crystal  space group  case  functional  remark  result  experiment
TiBr2Cl  Amm2  +1% biaxial strain in the (100) plane  HSE06+D3  -  longest distance from Br to its first shell of neighbours 2.597 Å; strain normal to the (100) plane -0.081 %  -
KFe2S3  Cmcm  -  r2SCAN  -  mean field temperature 1930 K; Curie Weiss temperature -1600 K; magnon bandwidth 287 meV; fastest magnon speed 97 km/s  -
SeOI2  P21/m  on the lattice of SOI2  r2SCAN+D3(BJ)  -  bulk modulus 12 GPa  -
R3m NiS(11-20)/C2/m Y$_{2}$Si$_{2}$O$_{7}$(110) interface  -  -  r2SCAN+rVV10  this method failed a lab check: work of separation  work of separation 0.66 J/m²  -
monoclinic C$_{6}$H$_{7}$ClN$_{4}$O$_{2}$  C2/c, monoclinic  -  r2SCAN+rVV10  -  formation energy -0.1 eV/atom  -
rhombohedral ordered BiSbTe$_{1.5}$Se$_{1.5}$  R3m, rhombohedral  -  r2SCAN and r2SCAN+rVV10  -  highest polar longitudinal frequency 185 cm-1  -
rhombohedral PdMn$_{3}$S$_{6}$  R-3, rhombohedral  -  r2SCAN  -  elastic constant (C15) 3.4 GPa  -
monoclinic Cr$_{3}$FrS$_{5}$  C2/m, monoclinic  -  HSE06  -  calculated band gap 2.0 eV  -
ScRhGa5  P4/mmm  -  r2SCAN  -  elastic constant (C11) 188 GPa; elastic constant (C12) 36.5 GPa; elastic constant (C13) 77.7 GPa; elastic constant (C33) 178 GPa; elastic constant (C44) 51.0 GPa; elastic constant (C66) 31.1 GPa  -
B3 BeTe  -  -  MGGAC  -  calculated band gap 2.9 eV  band gap 2.8 eV
Rb3Mn2I2Cl5  I4/mmm  -  HSE06  -  sizes of the largest moments within atomic spheres (Mn) 4.48 μB  -
monoclinic TiCrAgS$_{4}$  P2/m, monoclinic  -  r2SCAN  -  shear modulus 20.3 GPa; Young's modulus 54.7 GPa; Poisson ratio 0.35; density 4.21 g/cm³; hydrostatic bulk modulus 57.6 GPa; universal anisotropy index 6.4  -
SrSi6  Cmcm  -  isotropic Eliashberg theory in r2SCAN  -  superconducting temperature by isotropic Eliashberg theory 1.0 K  -
tetragonal FeGe$_{2}$  P4/mmm, tetragonal  -  r2SCAN  -  largest atomic moment 2.00 μB; magnetisation 0.47 T; size of the spin polarisation at Fermi level 7 %; lead of parallel spins over the best other order 9 meV per magnetic atom  FeGe2 (I4/mcm): ordered moment 1 μB (for Fe, 4.2 K, approximate)
monoclinic WMnZn$_{2}$O$_{6}$  P2$_{1}$/c, monoclinic  -  HSE06  -  calculated least direct gap 2.66 eV; calculated band gap with spin-orbit coupling 2.52 eV  -
Ccce AuSn$_{4}$(110)/Fm-3m Na$_{2}$S(110) interface  -  -  r2SCAN+rVV10  -  shortest distance across 2.67 Å; interface dipole 1.53 eV  -
monoclinic Nb$_{2}$CaF$_{12}$  C2, monoclinic  -  r2SCAN+rVV10 shifted to the HSE06 gap  -  refractive index at long wavelengths 1.56; electronic permittivity 2.42; refractive index at 589 nm 1.57; birefringence at long wavelengths 0.020; birefringence at 589 nm 0.022; Abbe number 57  -
tetragonal VCrBa$_{2}$SO$_{5}$  I4mm, tetragonal  lattice parameters set to Ba$_{2}$CrNbSO$_{5}$ values  PBEsol  -  largest spin moment on one atom 2.466 μB  -
GdBiTe3  R3m  -  r2SCAN+rVV10  -  barrier to sliding 3.18 meV/Å²; barrier to sliding, at the harder gap if there are two 3.18 meV/Å²  -
TlCd(NO2)3  R3  -  r2SCAN  -  powder d 5.12 pm/V; largest d with pump and harmonic polarised alike 8.29 pm/V; Miller ratio 0.426 pm/V  -
Rb2InBiBr6  Fm-3m  -  PET-OMat-S (machine-learned potential)  -  volume 43 Å³/atom  -
monoclinic InPS$_{3}$  C2/m, monoclinic  -  optB88-vdW  doubtful: it includes the strain energy of another functional's geometry  formation energy -0.3 eV/atom  -
χ-phase Re$_{24}$Zr$_{5}$  -  -  r2SCAN  -  permittivity at 633 nm (ε1) 10; permittivity at 633 nm (ε2) 41  -
Fddd Ag2SeO4(011) on Pbcn CaB2O4(001)  -  -  r2SCAN+rVV10  -  work of separation 0.48 J/m²; shortest distance across 2.29 Å; interface dipole -0.04 eV  -